Simulation summary

When BaAg2GaSn (space group No. 129) is calculated with PBEsol, the unit cell volume is 242.3 Å³ and the number of formula units Z is 2.
We ran PET-MAD-S 1.6 (machine-learned potential) on Cd5Cu (space group No. 164) and found that its cell volume is 117.8 Å³ and its number of atoms in the cell is 6.
When SrGaN (space group No. 129) is calculated with PBEsol, the volume of the unit cell is 108.9 Å³, the number of formula units Z is 2 and the volume per atom is 18.15 Å³.
We ran r2SCAN+rVV10 on CsYZn2Se4 (space group No. 12) and found that its cell volume V (Z = 2) is 473.3 Å³ and its volume per atom is 29.58 Å³.
When Sr2Cu2ZrSe5 (space group No. 12) is calculated with PBEsol, the unit cell volume (Z = 2) is 450.2 Å³.
We ran PBEsol on Cs3NbSeTe3 (space group No. 160) and found that its volume of the unit cell (hexagonal axes, 24 atoms) is 1074 Å³.
When Li7W5O16 (space group No. 8) is calculated with r2SCAN, the cell volume V (56 atoms) is 567.8 Å³.
We ran r2SCAN+rVV10 on C10H10N4O (space group No. 9) and found that its unit cell volume (Z = 4) is 934.0 Å³.
When Mg3Pd3In (space group No. 166) is calculated with PET-OMat-S (machine-learned potential), the unit cell volume (hexagonal axes) is 391.6 Å³ and the number of atoms in the cell is 21.
We ran r2SCAN+rVV10 on LuSbPo3 (space group No. 62) and found that its volume of the conventional unit cell (20 atoms) is 732.2 Å³.
When Ag4Zn (space group Immm) is calculated with r2SCAN, the conventional cell volume is 166.5 Å³ and the number of formula units Z is 2.
We ran HSE06+D3 on CsCuZn2Al2Te6 (space group C2221) and found that its unit-cell volume is 1413 Å³, its number of atoms in the cell is 48 and its volume per atom is 29.43 Å³.
When Ag2CdGeO3Se (space group Cm) is calculated with PBEsol, the unit cell volume is 262.4 Å³ and the number of atoms in the cell is 16.
When MnPt7 (space group No. 139) is calculated with r2SCAN, the unit cell volume (Z = 2) is 242.8 Å³ and the volume per atom is 15.17 Å³.
We ran LDA on BeH2 (space group No. 136) and found that its cell volume V is 32.50 Å³ and its number of formula units Z is 2.
When B11 TiAg is calculated with PET-OMAD-S (machine-learned potential), the unit cell volume (Z = 2) is 66.08 Å³.
When AlGa3GeAs2Se (space group No. 8) is calculated with r2SCAN, the unit cell volume (Z = 2) is 372.6 Å³ and the volume per atom is 23.28 Å³.
When ferroelectric perovskite CdTiO3 (space group No. 33) is calculated with r2SCAN, the unit-cell volume is 220.8 Å³ and the number of atoms in the cell is 20.
When HfPdCuSi2 (space group No. 119) is calculated with PBEsol, the cell volume V (Z = 2) is 146.1 Å³.
When ZrCuSiAs (space group No. 129) is calculated with PBEsol, the conventional cell volume is 125.7 Å³, the number of formula units Z is 2 and the volume per atom is 15.71 Å³.
When Li2PbSSe2 (space group No. 36) is calculated with PBEsol+D3, the unit cell volume is 580.7 Å³ and the number of formula units Z is 4.
We ran PET-MAD-S 1.6 (machine-learned potential) on KClF2 (space group No. 12) and found that its volume of the conventional unit cell is 170.1 Å³, its number of atoms in the cell is 8 and its volume per atom is 21.26 Å³.
We ran Stillinger-Weber (force field) on Zn5SeTe4 (space group I-4m2) and found that its cell volume is 544.4 Å³ and its number of atoms in the cell is 20.
When Mg2Zn3SeS4 (space group No. 8) is calculated with r2SCAN, the volume of the conventional unit cell is 428.4 Å³ and the number of atoms in the cell is 20.
We ran PET-OMAD-S (machine-learned potential) on Mg2Zn2STe3 (space group Pm) and found that its volume of the conventional unit cell is 223.4 Å³, its number of formula units Z is 1 and its volume per atom is 27.92 Å³.
When GeSiO4 (space group No. 31) is calculated with PET-MAD-S 1.6 (machine-learned potential), the unit cell volume is 102.6 Å³ and the number of formula units Z is 2.
When HfW (space group Pm-3m) is calculated with MACE-MPA-0 (machine-learned potential), the unit-cell volume (2 atoms) is 37.94 Å³.
We ran r2SCAN on K2C2O4 (space group No. 55) and found that its cell volume V is 226.9 Å³ and its number of formula units Z is 2.
We ran PET-OMat-S (machine-learned potential) on LaYAg2 (space group No. 225) and found that its unit cell volume is 420.4 Å³ and its number of formula units Z is 4.
When MnCo2Ga4 (space group No. 65) is calculated with r2SCAN, the cell volume is 190.1 Å³ and the number of atoms in the cell is 14.
We ran r2SCAN on Ac2CdO4 (space group No. 139) and found that its unit cell volume is 238.4 Å³ and its number of formula units Z is 2.
We ran PBEsol on Cs4CdAsP (space group No. 160) and found that its volume of the unit cell (hexagonal axes) is 937.9 Å³ and its number of formula units Z is 3.